Simulation summary

lanthanum nickel iridium germanide La2Ni3IrGe4 (P4mm) by DFT (r2SCAN) -> per-atom electron population of the occupied Ir(5d) states 8.1, centre of gravity of the occupied Ir 5d states with respect to the Fermi energy -2.88 eV, per-atom electron population of the occupied Ge(4s) states 1.4, centre of gravity of the occupied Ge 4s states with respect to the Fermi energy -8.98 eV, per-atom electron population of the occupied Ge(4p) states 2.9, centre of gravity of the occupied Ge 4p states with respect to the Fermi energy -3.35 eV
UIn2Br4F2 (C2/m) by r2SCAN+rVV10 -> per-atom electron population of the occupied U(5f) states 2.8, DOS-weighted average of E − E_VBM over occupied U 5f states -1.11 eV, per-atom electron population of the occupied Br(4p) states 5.3, DOS-weighted average of E − E_VBM over occupied Br 4p states -2.91 eV, per-atom electron population of the occupied F(2p) states 5.3, DOS-weighted average of E − E_VBM over occupied F 2p states -5.65 eV
Ce3B2N4 (Immm) by DFT (r2SCAN) -> per-atom electron population of the occupied Ce(5d) states 1.6, centre of gravity of the occupied Ce 5d states with respect to the Fermi energy -3.77 eV, per-atom electron population of the occupied Ce(4f) states 1.1, centre of gravity of the occupied Ce 4f states with respect to the Fermi energy -0.99 eV, per-atom electron population of the occupied B(2p) states 1.6, centre of gravity of the occupied B 2p states with respect to the Fermi energy -4.89 eV
chromium rhodium selenide CrRhSe4 (C2/m) by r2SCAN+rVV10 -> per-atom electron population of the occupied Cr(3d) states 4.8, centre of gravity of the occupied Cr 3d states with respect to the Fermi energy -2.06 eV, per-atom electron population of the occupied Rh(4d) states 7.9, centre of gravity of the occupied Rh 4d states with respect to the Fermi energy -2.68 eV, per-atom electron population of the occupied Se(4p) states 4.3, centre of gravity of the occupied Se 4p states with respect to the Fermi energy -3.05 eV
LaHfF7 (P21) by DFT (r2SCAN) -> per-atom electron population of the occupied La(5d) states 0.8, DOS-weighted average of E − E_VBM over occupied La 5d states -2.02 eV, per-atom electron population of the occupied La(4f) states 0.2, DOS-weighted average of E − E_VBM over occupied La 4f states -1.26 eV, per-atom electron population of the occupied Hf(5d) states 1.4, DOS-weighted average of E − E_VBM over occupied Hf 5d states -2.52 eV
lanthanum cerium molybdenum oxide LaCeMo2O8 (I-4) by r2SCAN+U -> per-atom electron population of the occupied Ce(4f) states 1.2, DOS-weighted average of E − E_VBM over occupied Ce 4f states -0.32 eV, per-atom electron population of the occupied Mo(4d) states 3.6, DOS-weighted average of E − E_VBM over occupied Mo 4d states -5.81 eV, per-atom electron population of the occupied O(2p) states 4.8, DOS-weighted average of E − E_VBM over occupied O 2p states -4.80 eV
C11H19NO8 (P21) by r2SCAN+rVV10 -> per-atom electron population of the occupied N(2p) states 2.5, DOS-weighted average of E − E_VBM over occupied N 2p states -6.88 eV
titanium zinc indium oxide Ti4ZnInO2 (P-6m2) by DFT (r2SCAN) -> per-atom electron population of the occupied Ti(3d) states 2.9, centre of gravity of the occupied Ti 3d states with respect to the Fermi energy -2.18 eV, per-atom electron population of the occupied Zn(3d) states 9.9, centre of gravity of the occupied Zn 3d states with respect to the Fermi energy -7.12 eV, per-atom electron population of the occupied In(5s) states 1.1, centre of gravity of the occupied In 5s states with respect to the Fermi energy -6.25 eV
NiY4TeSe2 (P2/m) by r2SCAN+rVV10 -> per-atom electron population of the occupied Te(5p) states 4.5, centre of gravity of the occupied Te 5p states with respect to the Fermi energy -4.25 eV, per-atom electron population of the occupied Se(4p) states 4.7, centre of gravity of the occupied Se 4p states with respect to the Fermi energy -4.47 eV
GaAsO4·H2O (C2/c) by DFT (r2SCAN) -> per-atom electron population of the occupied As(4s) states 0.5, DOS-weighted average of E − E_VBM over occupied As 4s states -8.51 eV, per-atom electron population of the occupied As(4p) states 1.2, DOS-weighted average of E − E_VBM over occupied As 4p states -4.56 eV, per-atom electron population of the occupied O(2p) states 4.9, DOS-weighted average of E − E_VBM over occupied O 2p states -2.77 eV
MgTeO3·6H2O (R3) by r2SCAN+rVV10 -> per-atom electron population of the occupied O(2p) states 5.1, DOS-weighted average of E − E_VBM over occupied O 2p states -3.15 eV
Ca3Ag2Sn4 intermetallic (C2/m) by DFT (r2SCAN) -> per-atom electron population of the occupied Ag(4d) states 9.8, centre of gravity of the occupied Ag 4d states with respect to the Fermi energy -5.03 eV, per-atom electron population of the occupied Sn(5s) states 1.6, centre of gravity of the occupied Sn 5s states with respect to the Fermi energy -7.21 eV, per-atom electron population of the occupied Sn(5p) states 3.4, centre of gravity of the occupied Sn 5p states with respect to the Fermi energy -2.12 eV
Y2CoZn2 (C2/m) by DFT (r2SCAN) -> per-atom electron population of the occupied Y(4d) states 2.4, centre of gravity of the occupied Y 4d states with respect to the Fermi energy -1.76 eV, per-atom electron population of the occupied Co(3d) states 7.9, centre of gravity of the occupied Co 3d states with respect to the Fermi energy -1.89 eV, per-atom electron population of the occupied Zn(3d) states 9.9, centre of gravity of the occupied Zn 3d states with respect to the Fermi energy -7.26 eV
La2Pd2Zn intermetallic (P4/mbm) by DFT (r2SCAN) -> per-atom electron population of the occupied La(5d) states 2.3, centre of gravity of the occupied La 5d states with respect to the Fermi energy -2.19 eV, per-atom electron population of the occupied La(4f) states 0.2, centre of gravity of the occupied La 4f states with respect to the Fermi energy -2.19 eV, per-atom electron population of the occupied Pd(4d) states 9.2, centre of gravity of the occupied Pd 4d states with respect to the Fermi energy -3.42 eV
YZrSn intermetallic (P4/nmm) by DFT (r2SCAN) -> per-atom electron population of the occupied Y(4d) states 1.9, centre of gravity of the occupied Y 4d states with respect to the Fermi energy -1.77 eV, per-atom electron population of the occupied Zr(4d) states 3.1, centre of gravity of the occupied Zr 4d states with respect to the Fermi energy -1.29 eV, per-atom electron population of the occupied Sn(5s) states 1.3, centre of gravity of the occupied Sn 5s states with respect to the Fermi energy -7.59 eV
C7H2F4N2O (P21/c) by r2SCAN+rVV10 -> per-atom electron population of the occupied C(2p) states 2.3, DOS-weighted average of E − E_VBM over occupied C 2p states -6.16 eV, per-atom electron population of the occupied H(1s) states 0.4, DOS-weighted average of E − E_VBM over occupied H 1s states -8.86 eV, per-atom electron population of the occupied O(2p) states 4.7, DOS-weighted average of E − E_VBM over occupied O 2p states -4.00 eV